DFT results

- La3 O6 Sn1 (R3̄): r2SCAN hydrostatic pressure coefficient of the energy gap -30.1 meV/GPa, calculated bandgap volume deformation potential α_V 3.51 eV, calculated dE_g^dir/d ln V 2.72 eV, hydrostatic bulk modulus 116 GPa
- Li6VCl8 (Fm-3m): r2SCAN+U hydrostatic pressure coefficient of the energy gap -5.1 meV/GPa, calculated bandgap volume deformation potential α_V 0.16 eV, calculated dE_g^dir/d ln V 0.16 eV, slope of ln(magnetic moment) vs. ln(volume) 0.00, hydrostatic bulk modulus 30.6 GPa
- Ag2 Hg1 Se2 Si1 Te2 (Fmm2): r2SCAN+rVV10 hydrostatic pressure coefficient of the energy gap 8.1 meV/GPa, calculated bandgap volume deformation potential α_V -0.40 eV, calculated dE_g^dir/d ln V -0.29 eV, hydrostatic bulk modulus 48.9 GPa
- Bi3 O6 Sc1 (P2₁/c): r2SCAN hydrostatic pressure coefficient of the energy gap 5.7 meV/GPa, calculated bandgap volume deformation potential α_V -0.73 eV, calculated dE_g^dir/d ln V 0.14 eV, hydrostatic bulk modulus 127 GPa
- Mn1 O2 Rb1 (P1̄): r2SCAN+U hydrostatic pressure coefficient of the energy gap 17.2 meV/GPa, calculated bandgap volume deformation potential α_V -0.79 eV, calculated dE_g^dir/d ln V -0.78 eV, slope of ln(magnetic moment) vs. ln(volume) 0.10, hydrostatic bulk modulus 46.1 GPa
- F2 Ge2 O1 (C2/m): r2SCAN+rVV10 hydrostatic pressure coefficient of the energy gap -187 meV/GPa, calculated bandgap volume deformation potential α_V 3.47 eV, calculated dE_g^dir/d ln V 1.89 eV, hydrostatic bulk modulus 18.6 GPa
- C₇H₇N₅O₂S (P1̄): r2SCAN+rVV10 hydrostatic pressure coefficient of the energy gap -89.7 meV/GPa, calculated bandgap volume deformation potential α_V 1.12 eV, calculated dE_g^dir/d ln V 1.31 eV, hydrostatic bulk modulus 12.5 GPa
- B2 Fe1 O4 (P1̄): r2SCAN+U hydrostatic pressure coefficient of the energy gap -11.3 meV/GPa, calculated bandgap volume deformation potential α_V 1.89 eV, calculated dE_g^dir/d ln V 2.42 eV, slope of ln(magnetic moment) vs. ln(volume) 0.05, hydrostatic bulk modulus 167 GPa
- C₉H₁₀O₄ (P1̄): r2SCAN+rVV10 hydrostatic pressure coefficient of the energy gap -84.5 meV/GPa, calculated bandgap volume deformation potential α_V 1.22 eV, calculated dE_g^dir/d ln V 1.31 eV, hydrostatic bulk modulus 14.5 GPa
- Cr1 Na1 S4 Ti1 (Cm): r2SCAN hydrostatic pressure coefficient of the energy gap -22.7 meV/GPa, calculated bandgap volume deformation potential α_V 0.92 eV, calculated dE_g^dir/d ln V 0.92 eV, slope of ln(magnetic moment) vs. ln(volume) 0.13, hydrostatic bulk modulus 40.3 GPa
- Ir1 O8 S2 (C2/m): r2SCAN+rVV10 hydrostatic pressure coefficient of the energy gap -64.2 meV/GPa, calculated bandgap volume deformation potential α_V 1.11 eV, calculated dE_g^dir/d ln V 1.11 eV, slope of ln(magnetic moment) vs. ln(volume) 0.07, hydrostatic bulk modulus 17.3 GPa
- Ca1 Cu1 S3 Y1 (Pnma): r2SCAN hydrostatic pressure coefficient of the energy gap -5.6 meV/GPa, calculated bandgap volume deformation potential α_V 0.36 eV, calculated dE_g^dir/d ln V 0.36 eV, hydrostatic bulk modulus 62.9 GPa